| compound | symmetry | functional | remark | result |
|---|---|---|---|---|
| Ta-Au-Pt-Pd compound TaAuPtPd | I-4m2 | HSE06 | - | unit cell volume (8 atoms) 126.4 Å³; volume per atom 15.80 Å³ |
| KBrI6 | R-3m | LDA | doubtful: it relaxed to a cell whose proportions differ from the given one's by over 8% | unit cell volume (hexagonal axes) 1012 Å³; number of formula units Z 3 |
| Li-Ti-Pt compound Li3TiPt4 | I4/mmm | r²SCAN | - | unit cell volume 213.0 Å³; number of atoms in the cell 16 |
| chalcopyrite CdSnAs2 | I-42d | PBEsol | - | unit cell volume 448.3 Å³; number of formula units Z 4 |